Calculated properties

Task: estimate the r2SCAN+rVV10 result for Rb2AgNbSe4 in Fddd.
Answer: net spin moment 0.00 Bohr magnetons per atom